First-principles data

Formula, Space group, Method, Result
Ba(OH)At, Pnma, r2SCAN+rVV10, Ba 5p orbital occupancy per atom 5.9; band center ε_5p − E_VBM of occupied Ba states -11.18 eV; O 2p orbital occupancy per atom 5.3; band center ε_2p − E_VBM of occupied O states -2.47 eV; H 1s orbital occupancy per atom 0.3; band center ε_1s − E_VBM of occupied H states -5.12 eV
LaY₂ScIn₄, R3̄m, r2SCAN, La 5d orbital occupancy per atom 2.4; band center ε_5d − EF of occupied La states -1.99 eV; La 4f orbital occupancy per atom 0.1; band center ε_4f − EF of occupied La states -1.14 eV; Y 4d orbital occupancy per atom 2.1; band center ε_4d − EF of occupied Y states -1.96 eV
CsHgBeF6, C2, r2SCAN, Cs 5p orbital occupancy per atom 6.0; band center ε_5p − E_VBM of occupied Cs states -4.43 eV; Hg 5d orbital occupancy per atom 9.5; band center ε_5d − E_VBM of occupied Hg states -4.81 eV; F 2p orbital occupancy per atom 5.6; band center ε_2p − E_VBM of occupied F states -2.09 eV
Ti₄AuSiC₂, P6̄m2, r2SCAN, Ti 3d orbital occupancy per atom 2.8; band center ε_3d − EF of occupied Ti states -2.46 eV; Au 5d orbital occupancy per atom 9.6; band center ε_5d − EF of occupied Au states -4.76 eV; Si 3p orbital occupancy per atom 2.9; band center ε_3p − EF of occupied Si states -3.16 eV
ZnGa₈Al₅, I4̄, r2SCAN, Al 3p orbital occupancy per atom 1.9; band center ε_3p − EF of occupied Al states -4.58 eV
C₃₂H₁₆F₁₂N₆O₄S₈Zn, P1̄, r2SCAN+rVV10, N 2p orbital occupancy per atom 3.3; band center ε_2p − E_VBM of occupied N states -5.13 eV; H 1s orbital occupancy per atom 0.6; band center ε_1s − E_VBM of occupied H states -7.66 eV; S 3p orbital occupancy per atom 3.8; band center ε_3p − E_VBM of occupied S states -4.76 eV
FrZnBi, P6̄m2, r2SCAN+rVV10, Zn 3d orbital occupancy per atom 10; band center ε_3d − EF of occupied Zn states -7.25 eV; Bi 6s orbital occupancy per atom 1.9; band center ε_6s − EF of occupied Bi states -10.58 eV; Bi 6p orbital occupancy per atom 4.5; band center ε_6p − EF of occupied Bi states -1.73 eV
Ta₃Co₃C, Fd3̄m, r2SCAN, Ta 5d orbital occupancy per atom 4.0; band center ε_5d − EF of occupied Ta states -3.05 eV; Co 3d orbital occupancy per atom 7.7; band center ε_3d − EF of occupied Co states -2.64 eV; C 2p orbital occupancy per atom 3.3; band center ε_2p − EF of occupied C states -4.94 eV
Ca₄Pt, Cmce, r2SCAN+rVV10, Pt 5d orbital occupancy per atom 9.6; band center ε_5d − EF of occupied Pt states -3.30 eV
Cs2Pu(PO4)2, P-3m1, r2SCAN+U, Cs 5p orbital occupancy per atom 6.0; band center ε_5p − E_VBM of occupied Cs states -6.48 eV; Pu 6d orbital occupancy per atom 1.5; band center ε_6d − E_VBM of occupied Pu states -3.93 eV; Pu 5f orbital occupancy per atom 4.7; band center ε_5f − E_VBM of occupied Pu states -1.13 eV
TaNb₂, Cmmm, r2SCAN, Ta 5d orbital occupancy per atom 3.9; band center ε_5d − EF of occupied Ta states -1.66 eV; Nb 4d orbital occupancy per atom 4.3; band center ε_4d − EF of occupied Nb states -1.67 eV
Sc₂MgZrRh₄, R3̄m, r2SCAN, Sc 3d orbital occupancy per atom 1.8; band center ε_3d − EF of occupied Sc states -2.75 eV; Zr 4d orbital occupancy per atom 2.9; band center ε_4d − EF of occupied Zr states -3.24 eV; Rh 4d orbital occupancy per atom 8.5; band center ε_4d − EF of occupied Rh states -2.96 eV
Na₂Ca₃Si₃O₁₀, C2/c, r2SCAN, Si 3p orbital occupancy per atom 0.9; band center ε_3p − E_VBM of occupied Si states -3.56 eV; O 2p orbital occupancy per atom 5.2; band center ε_2p − E_VBM of occupied O states -1.96 eV
C₇H₇NO₅S, P1̄, r2SCAN+rVV10, N 2p orbital occupancy per atom 2.0; band center ε_2p − E_VBM of occupied N states -7.31 eV; S 3p orbital occupancy per atom 1.4; band center ε_3p − E_VBM of occupied S states -6.43 eV
Ti₄CoNiP₂, Pm, r2SCAN, P 3p orbital occupancy per atom 3.9; band center ε_3p − EF of occupied P states -4.55 eV
BaAu6Bi2, Immm, r2SCAN+rVV10, Bi 6p orbital occupancy per atom 3.4; band center ε_6p − EF of occupied Bi states -3.40 eV